[r²SCAN] orthorhombic Ga4ZnLa (space group #63): bare plasma frequency ωpl = 5.15 eV, √⟨v_F²⟩ = 7.38 ×10⁵ m/s, ρλ = 14.8 ×10⁻¹⁶ Ω m², ħω_p,min = 4.87 eV, maximum plasma frequency = 5.30 eV, best-axis ρλ = 14.1 ×10⁻¹⁶ Ω m²
[PBE0] HfZrO4 (space group Pc), Ta on Hf's site next to interstitial H, an ordered alloy (remark: some electrons of Ta_Hf–H_i(-3) may be the host's own; some electrons of Ta_Hf–H_i(-5) may be the host's own; Ta_Hf–H_i(-5) may not be converged): transition level (-5/-3) above Ev = 5.82 eV
[r²SCAN] hexagonal CuHoGe (space group #186): real part of the dielectric constant at a wavelength of 633 nm = 1.5, ε″(633 nm) = 36
[r²SCAN] MgZrRh4Zn2 (space group P4/mmm): λep = 0.18, partial λ of the lowest three phonon branches relative to λ_tot = 29 %, superconducting transition temperature = 0.00 K, anisotropic superconducting transition temperature = 0.00 K, electronic heat capacity coefficient renormalised by electron-phonon coupling = 7.8 mJ/(K² mol of formula units), N_↑(EF) + N_↓(EF) = 0.35 per eV per atom
[r²SCAN] tetragonal Cu2TaTiSi4 (space group #99): EFG tensor eigenvalue Vzz for Ti = -0.57 ×10²¹ V/m², EFG asymmetry parameter η at the Ti site = 0.00, absolute value of eQV_zz/h at the titanium nucleus = 3.38 MHz, highest ν_NQR(Ti) = 0.725 MHz, EFG tensor eigenvalue Vzz for Ta = -6.30 ×10²¹ V/m², EFG asymmetry parameter η at the Ta site = 0.00
[r²SCAN] tetragonal InPtCu2 (space group #123) (remark: metallic, and in good metals electrons carry most of the heat): electronic thermal conductivity from the Wiedemann–Franz law at 300 K = 82 W/m·K, B/G = 3.30, longitudinal sound velocity = 4.23 km/s, shear-wave speed cs = 1.96 km/s, Debye velocity = 2.21 km/s, Debye characteristic temperature = 269 K, minimal lattice thermal conductivity (k_min) = 0.76 W/m·K
[r²SCAN+U] monoclinic MnCa5O6 (space group #12): magnetic ordering temperature in the mean-field approximation = 1.3 K, Curie-Weiss temperature θCW = -1.8 K, magnon bandwidth = 0.16 meV, speed of the fastest magnons = 0.15 km/s, lowest magnon velocity = 0.00 km/s
[r²SCAN] Sc2RhIr11Sn2B2 (space group Pmm2), (010) surface: specific surface energy = 2.39 J/m2
[r²SCAN] hexagonal SnZnSc (space group #194): DOS at the Fermi level (SOC included) = 0.44 per eV per atom
[the study of adsorption in BEEF-vdW (on RPBE's structures)] orthorhombic Ag3Sb(001) surface (space group #59), slab: large: σ_BEEF-vdW(ΔE_ads(S)) = 0.18 eV
[r²SCAN] tetragonal RhMn3V4 (space group #123): V 3d contribution to N(EF) in states per eV per V atom = 0.86, Mn 3d contribution to N(EF) in states per eV per Mn atom = 0.37, Rh 4d contribution to N(EF) in states per eV per Rh atom = 1.13
[r²SCAN] Sc2RuPd (space group P4/mmm): shear modulus = 63.9 GPa, Young's modulus E = 166 GPa, ν = 0.30, calculated density = 7.27 g/cm³, inverse volume compressibility = 137 GPa, AU = 0.24
[r²SCAN] TiNi4Al5 (space group P4/mmm): unit-cell edge length a = 2.858 Å, c-axis length = 15.38 Å, calculated density = 5.516 g/cm³, average distance from each atom to its closest neighbor = 2.510 Å, minimum distance from Al to its nearest neighbors = 2.475 Å, maximum first-shell Al–neighbour separation r_max = 2.479 Å
[r²SCAN+rVV10] orthorhombic Ni3Rb2Se4 (space group #69): electron band mass = 1.10 mₑ
[r²SCAN] tetragonal Zn4Pt2Ca (space group #136): ε2 at 3 eV excluding the intraband (Drude) term = 11, ε2 at 5 eV excluding the intraband (Drude) term = 5.1
[r²SCAN] cubic PtNi5Se8 (space group #216): DOS(EF) = 0.47 per eV per atom